| Compound | Space group | Functional | Remark | Result |
|---|---|---|---|---|
| Cu₂CdSnTe₂Se₂ | Fmm2, #42 | r²SCAN | - | free path beyond which half of the heat is carried at 300 K by the Boltzmann equation in r2SCAN 126.0 nm; share of the heat-carrying phonons' scattering that is by four-phonon collisions at 300 K by the Boltzmann equation in r2SCAN 17.0 % |
| Ti₃W₃Al₂ | R32, #155 | GGA-PBEsol | without LO-TO splitting | highest zone-center phonon 338 cm⁻¹ |
| K₂Eu(CO₃)₂ | R3̄m, #166 | r²SCAN | - | electron density of states mass 0.45 m_e; effective density of conduction states at 300 K 7.5e+18 per cm³; distance to the next conduction band of its spin 1.12 eV; distance to the conduction bottom of the other spin 0.28 eV; hole density of states mass 30 m_e; effective density of valence states at 300 K 4.1e+21 per cm³ |
| ZnMnGeO₄ | Pnma, #62 | r2SCAN+U shifted to the HSE06 gap | - | refractive index at 589 nm (along a) 1.88; refractive index at 589 nm (along b) 1.90; refractive index at 589 nm (along c) 1.95 |
| Ag₆ReBr₁₂ | R3̄, #148 | r2SCAN+rVV10 | - | volume 26.6 Å³ per atom |
| KSnAsS5 | Pbam | r2SCAN+rVV10 | - | mean on site force constant (K) 25 N/m; mean on site force constant (Sn) 175 N/m; mean on site force constant (As) 191 N/m; mean on site force constant (S) 133 N/m |
| amorphous Ta₂O₅–La₂O₃–HfO₂ (30.5 mol% Ta₂O₅, 25.8 mol% La₂O₃, 43.8 mol% HfO₂) | - | r2SCAN+rVV10 | a learned potential made the glass; this method failed its lab check; its conductivities tend to be low | Allen-Feldman thermal conductivity (600 K) 0.803 W/(m K) |
| LiCo(SeO₄)₂ | C2/m, #12 | r2SCAN+U | - | largest spin moment within a sphere 3.03 μB |
| Sc3TiN4 | Cmmm | r²SCAN | - | nearest neighbours (Ti–N) 2.15 Å; nearest neighbours (Sc–N) 2.21 Å |
| CoPt2Ge4 | C2/m | r²SCAN | - | shear modulus 73.1 GPa; Young's modulus 186 GPa; Poisson ratio 0.27; density 11 g/cm³; hydrostatic bulk modulus 132 GPa; universal anisotropy index 1.1 |
| CdGeP₂ chalcopyrite | - | r2SCAN, Reuss's bound at 300 K | - | Reuss bulk modulus at 300 K by r2SCAN 71.8 GPa |
| amorphous Si₀.₈₁Al₀.₁₂Zr₀.₀₇O₀.₅N₀.₉₆ | - | r2SCAN+rVV10 | a learned potential made the glass | electronic dielectric constant 3.75; static dielectric constant 9.05 |